MgZnSn<sub>2</sub>As<sub>4</sub> in I-4; r2SCAN+rVV10; specific heat capacity at 300 K: 0.299 J/g·K
Sr<sub>3</sub>MgGeN<sub>4</sub> in Pnna; r2SCAN meta-GGA; specific heat capacity at 300 K: 0.446 J/g·K
ZrAl<sub>8</sub>C<sub>7</sub> in R-3m; r2SCAN meta-GGA; specific heat capacity at 300 K: 0.700 J/g·K
chalcopyrite-type zinc germanium diphosphide; r2SCAN meta-GGA; specific heat capacity at 300 K: 0.439 J/g·K
In<sub>7</sub>AlSb<sub>8</sub> in F-43m; r2SCAN+rVV10; specific heat capacity at 300 K: 0.213 J/g·K
ZnIn<sub>2</sub>SnO<sub>6</sub> in R3; r2SCAN meta-GGA; specific heat capacity at 300 K: 0.391 J/g·K
h-yttrium indate; r2SCAN meta-GGA; specific heat capacity at 300 K: 0.403 J/g·K
Ca<sub>2</sub>Si<sub>5</sub>N<sub>8</sub> in Cc; r2SCAN meta-GGA; specific heat capacity at 300 K: 0.679 J/g·K
GaAl<sub>3</sub>P<sub>4</sub> in P-43m; r2SCAN meta-GGA; specific heat capacity at 300 K: 0.608 J/g·K
tetragonal dimagnesium titanate; r2SCAN meta-GGA; specific heat capacity at 300 K: 0.805 J/g·K